crystal & symmetry & system & method & remark & result & measured \\
\hline
Mg2Ni3O8 & C2/m & temperature: 300 & Boltzmann equation in r2SCAN+U & - & mean lattice thermal conductivity in r2SCAN+U at 300 K 25.63 W/(m K); lattice thermal conductivity in its worst direction at 300 K by the Boltzmann equation in r2SCAN+U 15.97 W/(m K); ratio of the best direction's lattice thermal conductivity to the worst's at 300 K by the Boltzmann equation in r2SCAN+U 1.96; mean width of the phonons, as a share of their frequency, at 300 K by the Boltzmann equation in r2SCAN+U 0.76 %; share of the lattice thermal conductivity that is tunnelling between modes at 300 K by the Boltzmann equation in r2SCAN+U 1.39 % & - \\
Ca₁₀(AsO₄)₆S & P3̄ & - & r2SCAN shifted to the HSE06 gap & - & refractive index at 589 nm (across c) 1.81; refractive index at 589 nm (along c) 1.80 & - \\
C2/c Nb2O5(001) on Cmc21 Ag2GeS3(100) & - & - & r2SCAN+rVV10 & - & work of separation 0.23 J/m²; shortest distance across 2.57 Å; interface dipole -0.01 eV & - \\
Cu₃AsSe₄ & P4̄3m & uniaxially strained by -3% along [001], zero transverse strain & PBEsol & - & theoretical band gap 0.00 eV & unstrained Cu3AsSe4 (I-42m): band gap = 0.88 eV (298 K) \\
Na₅SiAs₃ & P2₁/c & - & r²SCAN & - & bulk modulus 30 GPa & - \\
TaFeCoPt & Pmmm & - & r2SCAN + SOC & - & spin magnetisation 0.42 T & - \\
Fr₃Al₂H₉ & P6₃/mmc & - & r²SCAN & - & electrons per atom (filled shells, Al 3p) 2.1; band centre from the valence band top (filled shells, Al 3p) -2.66 eV; electrons per atom (filled shells, H 1s) 1.3; band centre from the valence band top (filled shells, H 1s) -1.69 eV & - \\
AgIn₅Se₈ & P4̄2m & V_Se defect, 4n site at (0.28, 0.28, 0.88), growth conditions most favorable to the defect & r2SCAN+rVV10 with HSE06 band edges & - & formation energy with Fermi level at valence band top (charge +2) 1.08 eV; formation energy with Fermi level at valence band top (charge +1) 1.00 eV; formation energy with Fermi level at valence band top (charge 0) 1.16 eV; formation energy with Fermi level at valence band top (charge -1) 2.35 eV; formation energy with Fermi level at valence band top (charge -2) 3.94 eV & - \\
La₂Mg₄FeRh & Amm2 & - & r²SCAN & - & density 4.73 g/cm³ & - \\
sillenite Bi₁₂GeO₂₀ & - & Oᵢ defect, optimal growth conditions for forming the defect & r2SCAN with HSE06 band edges & further charges may be stable & formation energy with Fermi level at valence band top (charge +1) 1.42 eV; formation energy with Fermi level at valence band top (charge 0) 2.42 eV; formation energy with Fermi level at valence band top (charge -1) 3.82 eV; formation energy with Fermi level at valence band top (charge -2) 5.32 eV & - \\
Mn₂P₄O₁₃ & C2/c & - & r2SCAN+U+rVV10 & - & magnetic moment 0.00 μB per atom & - \\
Cs₃K₂CuP₂ & R3̄m & - & r2SCAN+rVV10 & - & volume 32.4 Å³ per atom & - \\
Ca₂RhPt₃Sb₄ & P4̄m2 & - & r²SCAN & - & nearest neighbours (Pt–Sb) 2.59 Å; nearest neighbours (Rh–Sb) 2.65 Å; nearest neighbours (Ca–Rh) 3.40 Å & - \\
MgZnSe2 & P-4m2 & carriers: electrons & PBEsol, with HSE06's band energies & - & electron mobility from full matrix elements, along the best axis 450 cm²/(V s); electron mobility in the basal plane, where the crystal is tetragonal, trigonal or hexagonal 450 cm²/(V s); electron mobility along c 440 cm²/(V s); weighted electron mobility, the mobility times the density-of-states mass to the power 3/2 32 cm²/(V s); momentum relaxation time of electrons 46 fs; size of the Seebeck coefficient with 10¹⁸ electrons per cm³, by that model 230 μV/K & - \\
W₃Rh & Immm & - & PET-OMat-S (machine-learned potential) & without LO-TO splitting & highest zone-center phonon 207 cm⁻¹ & - \\
Ni2Mo3O8 & P63mc & - & r2SCAN+U & - & elastic constant (C11) 365 GPa; elastic constant (C12) 143 GPa; elastic constant (C13) 119 GPa; elastic constant (C33) 261 GPa; elastic constant (C44) 28.2 GPa & - \\
P42/mnm TiO2(100) on R3c LiTaO3(11-20) & - & - & r2SCAN+rVV10 with HSE06 band edges & - & valence offset (film less substrate) 1.02 eV; conduction offset (film less substrate) -0.854 eV & - \\
Sr2ScTaS6 & P21/c & - & r²SCAN & - & volume 22.7 Å³ per atom & - \\
La₉AlSn₂ & P4/mmm & Pb_Sn defect, 1 of 4 replaced & AM05 & doubtful: it includes the strain energy of another functional's geometry & substitution energy 0.42 eV & - \\
Cu₂CdSnSeS₃ & Cm & - & r²SCAN & - & bulk over shear modulus 2.80; longitudinal sound speed 4.49 km/s; transverse sound speed 2.21 km/s; mean sound speed 2.48 km/s; Debye temperature 264 K; minimum lattice thermal conductivity 0.63 W/(m K) & - \\
Cr2HfS4 & C2/m & at 300 K & r²SCAN & metallic, and in good metals electrons carry most of the heat; the lattice part leaves out scattering by electrons, so may be too high & lattice thermal conductivity within one 100 nm grain (a) 1.9 W/(m K); lattice thermal conductivity within one 100 nm grain (b) 2.8 W/(m K); lattice thermal conductivity within one 100 nm grain (c) 1.5 W/(m K) & - \\
Ag₅H₃F₂ & C2/m & - & PBEsol & - & bulk modulus 93 GPa & - \\
(111)-oriented TaMoO₄ surface & Cmmm & terminated by 2 O over TaMo & r2SCAN+U & - & moment within spheres of topmost atoms (Mo) 1.62 μB & - \\
Hf₉InSn₂ & P4/mmm & - & r²SCAN & - & resistivity times mean free path along worst axis 26.9 ×10⁻¹⁶ Ω m² & - \\
Mg₃Co₂Cu & Cmmm & - & PBEsol & without LO-TO splitting & highest zone-center phonon 336 cm⁻¹ & - \\
AgRhF₆ & P2₁/c & - & r²SCAN & - & bulk over shear modulus 2.27; longitudinal sound speed 3.00 km/s; transverse sound speed 1.58 km/s; mean sound speed 1.77 km/s; Debye temperature 219 K; minimum lattice thermal conductivity 0.59 W/(m K) & - \\
stillwellite-type SrBPO₅ & - & hole carriers & r2SCAN + SOC & - & Seebeck coefficient at 300 K (doping 1e+18 per cm³) 643 μV/K; Seebeck coefficient at 300 K (doping 1e+19 per cm³) 446 μV/K; Seebeck coefficient at 300 K (doping 1e+20 per cm³) 256 μV/K; Seebeck coefficient at 300 K (doping 1e+21 per cm³) 89 μV/K & - \\
Sc₃GaSe₄Te₂ & C2 & - & PBEsol & - & shear modulus (Hill average) 19.06 GPa; Young's modulus (Hill average) 49.72 GPa; highest zone-centre vibration of the computed cell 265.3 cm⁻¹; Poisson's ratio (Hill average) 0.304; longitudinal speed of sound in a polycrystal 3.678 km/s; transverse speed of sound in a polycrystal 1.951 km/s & - \\
α-quartz GeO₂ & P3₁21 & P_Ge–V_Ge complex & r²SCAN & the host may rearrange around P_Ge–v_Ge(+1); the host may rearrange around P_Ge–v_Ge(0); P_Ge–v_Ge can rearrange into a lower defect & transition level above valence band (+1/0) 2.04 eV & - \\
amorphous Al₂O₃–ZrO₂–TiO₂ (60 mol% Al₂O₃, 32 mol% ZrO₂, 8 mol% TiO₂) & - & - & r2SCAN+rVV10 & a learned potential made the glass & harmonic heat capacity (500 K) 0.829 J/(g K); harmonic heat capacity (600 K) 0.869 J/(g K) & - \\
PbCeAg₂Br₈ & P1̄ & - & r2SCAN+rVV10 & - & mean Bader basin volume (Ag) 23.0 Å³; mean Bader basin volume (Pb) 25.4 Å³; mean Bader basin volume (Ce) 18.9 Å³; mean Bader basin volume (Br) 36.0 Å³ & - \\
PbTiV₂O₈ & Cc & - & r²SCAN & - & theoretical band gap 2.53 eV & - \\